DFT results

* GaPtTi2 [P4/mmm]: r²SCAN total DOS at the Fermi energy calculated with SOC 0.79 per eV per atom
* Pd5GeSb [P4/mmm]: r²SCAN total DOS at the Fermi energy calculated with SOC 0.38 per eV per atom
* ZrFe6Sn6 [P6/mmm]: r²SCAN total DOS at the Fermi energy calculated with SOC 0.23 per eV per atom
* W3Nb6Ta [P21/m]: r²SCAN total DOS at the Fermi energy calculated with SOC 0.95 per eV per atom, cohesion energy calculated with SO coupling 6.85 eV/atom
* Sc2Ti2CBi2 [I4/mmm]: r²SCAN total DOS at the Fermi energy calculated with SOC 0.57 per eV per atom
* Ir2FeW [I4/mmm]: r²SCAN total DOS at the Fermi energy calculated with SOC 0.53 per eV per atom, cohesion energy calculated with SO coupling 6.49 eV/atom
* CaMgPb [Pnma]: r²SCAN total DOS at the Fermi energy calculated with SOC 0.13 per eV per atom
* V3WMo8 [Immm]: r²SCAN total DOS at the Fermi energy calculated with SOC 0.53 per eV per atom
* Ba5AgAu4 [P4/mmm]: r²SCAN total DOS at the Fermi energy calculated with SOC 0.77 per eV per atom
* IrRh4Ni5 [C2/m]: r²SCAN total DOS at the Fermi energy calculated with SOC 1.07 per eV per atom, cohesion energy calculated with SO coupling 5.00 eV/atom
* ZnZrHfMg [P4mm]: r²SCAN total DOS at the Fermi energy calculated with SOC 0.80 per eV per atom, cohesion energy calculated with SO coupling 3.80 eV/atom
* Au2NpRbSb2 [P-3m1]: r2SCAN+rVV10 total DOS at the Fermi energy calculated with SOC 0.14 per eV per atom
* Zr2AgAu [P4mm]: r²SCAN total DOS at the Fermi energy calculated with SOC 0.52 per eV per atom
* Au3Pd3Hf2 [R32]: r²SCAN total DOS at the Fermi energy calculated with SOC 0.41 per eV per atom
* AlCu2Pt6 [P42/mnm]: r²SCAN total DOS at the Fermi energy calculated with SOC 0.51 per eV per atom, cohesion energy calculated with SO coupling 5.09 eV/atom
* CuRh9W2 [P4/mmm]: r²SCAN total DOS at the Fermi energy calculated with SOC 0.62 per eV per atom, cohesion energy calculated with SO coupling 5.71 eV/atom